First-principles data

We ran HSE on tin replacing silicon at the interface between PtSi(001) and Si(001) (incorporated dose: 0.84x10^14 at/cm2) (remark: an idealized interface; the same calculation in r2SCAN failed its lab check) and found that its barrier height for electrons (ΦB,n) is 0.98 eV and its p-type Schottky barrier height is 0.17 eV.
When LiEuAsS3 (No. 14) is calculated with r²SCAN, the Eu 5d electron count per atom (filled states) is 1.4, the Eu 4f electron count per atom (filled states) is 6.9, the occupied Eu 4f band center relative to the Fermi level is -0.13 eV, the As 4s electron count per atom (filled states) is 1.7, the occupied As 4s band center relative to the Fermi level is -12.20 eV and the As 4p electron count per atom (filled states) is 2.8.
We ran r2SCAN+U and HSE06 on Sr6AlMo3O14 (No. 5) and found that its maximum thickness-shear electromechanical coupling coefficient k² is 0.1 %, its maximum e31,f of a clamped film is 0.24 C/m2 and its largest piezoelectric energy harvesting (PEH) figure of merit is 0.26 GPa.
We ran r2SCAN with HSE06 band edges on In vacancy in wolframite-type InVO4 (P2/c) and found that its number of unpaired electrons in the +3 charge state is 0.00, its number of unpaired electrons in the +2 charge state is 1, its number of unpaired electrons in the +1 charge state is 2 and its number of unpaired electrons in the -3 charge state is 0.00.
When the O–S complex (OC–SC) in 4H-SiC is calculated with HSE (remark: O_C–S_C(+4) may not be converged), the association energy (positive = bound) for EF at the VBM is -1.71 eV.
We ran r²SCAN on Ba6Cu2Sn7 (No. 12) and found that its N(EF) is 0.61 per eV per atom.
When RaIrF6 (R-3) is calculated with r²SCAN, the m* of holes parallel to the (001) plane is 24 m₀ and the hole eff. mass (c direction) is 15 m₀.
When Al 2p3/2 in CaGa3Al (No. 107) is calculated with HSE, the binding energy EB (EF = 0) is 72.72 eV.
When RbBeScTe3 (No. 63) is calculated with r2SCAN+rVV10, the shortest Be–Te distance is 2.46 Å, the shortest Sc–Te distance is 2.91 Å and the shortest Rb–Te distance is 3.63 Å.
When La6Ni4RuAl3Sn (No. 187) is calculated with r²SCAN, the Bader partial charge averaged over La sites is 1.20 e, the Bader partial charge averaged over Ni sites is -1.29 e, the Bader partial charge averaged over Ru sites is -1.25 e, the Bader partial charge averaged over Al sites is 0.33 e and the Bader partial charge averaged over Sn sites is -1.81 e.
We ran r²SCAN on Sn3Ge (P-4m2) (at 600 K) and found that its size of cubic forces relative to harmonic forces in per cent for classical thermal motion is 23, its 100 × τ_4ph⁻¹/τ_total⁻¹ for heat-carrying modes is 25 and its off-diagonal contribution to lattice thermal conductivity in percent is 1.
We ran r2SCAN+rVV10 on monolayer HfS2 on TaC(100) and found that its unrelaxed W_sep is 1.07 J/m^2, its interlayer spacing at the contact is 2.71 Å, its contact work function is 3.68 eV and its sheet-induced vacuum level shift is 1.34 eV.
When MoRh4Zn3 (P4/mmm) is calculated with r²SCAN, the L* is 82, the CIELAB a* is -1, the colour coordinate b* is -3 and the CIELAB chroma C* is 3.
We ran r²SCAN on Mg8IrPt2 (C2/m) (remark: metallic, and in good metals electrons carry most of the heat) and found that its bulk-to-shear modulus ratio is 2.52, its longitudinal wave velocity is 3.89 km/s, its transverse wave speed cT is 1.98 km/s, its vm is 2.22 km/s, its Debye temperature (ΘD) is 252 K and its minimum phonon thermal conductivity is 0.63 W/(m K).
When a Ni interstitial (Ni_i) in AlS (No. 160) is calculated with r2SCAN+rVV10, against HSE06's band edges, the donor energy level below the bottom of the conduction band is 1.25 eV and the energy separation between the deepest defect level and the nearest band edge is 0.96 eV.
We ran DSH on RbBH4 (F-43m) (on the lattice of CsBH4) and found that its computed direct gap Eg,dir is 9.688 eV.
We ran r2SCAN+rVV10 on C10H16Br2N2O2S (No. 2) and found that its hole effective mass at 14° from [1−10] is 25 m₀ and its hole effective mass at 10° from [110] is 43 m₀.
We ran GGA-PBEsol on Cu2ZnSiS4 (No. 7) ((001)-plane biaxial strain: -0.75%) and found that its softest optical mode frequency at q = 0 (negative if unstable) is 66.44 cm-1, its average high-frequency dielectric constant is 7.759 and its mean long-wavelength refractive index is 2.785.
When Rb3CeF6 (No. 14) is calculated with r2SCAN+U, the absolute difference between majority- and minority-spin VBM energies is 4.68 eV and the width of the fully spin-polarized energy window above the CBM is 0.02 eV.
When Cu2CdSiTeS3 (No. 8) is calculated with GGA-PBEsol, the bulk modulus B is 75 GPa.
We ran r2SCAN+U on Ag2MnF6 (P-3) and found that its heat of formation is -2.0 eV per atom.
We ran HSE on Sr3US7 (No. 44) and found that its computed band gap Eg is 2.1 eV.
When Hf6Al2N (No. 225) is calculated with r²SCAN, the rms vibrational amplitude of hafnium along a single axis at T = 0 K is 0.032 Å, the rms vibrational amplitude of aluminum along a single axis at T = 0 K is 0.052 Å and the rms vibrational amplitude of nitrogen along a single axis at T = 0 K is 0.054 Å.
We ran GGA-PBEsol on LuSc2InN4 (No. 139) and found that its softest optical mode frequency at q = 0 (negative if unstable) is 149.2 cm-1, its orientation-averaged phonon thermal conductivity at 300 K is 12.89 W/(m K), its phonon thermal conductivity perpendicular to the c-axis at 300 K is 13.70 W/(m K), its c-axis lattice thermal conductivity at 300 K is 11.28 W/(m K) and its directionally averaged lattice thermal conductivity at 300 K without isotope scattering is 12.90 W/(m K).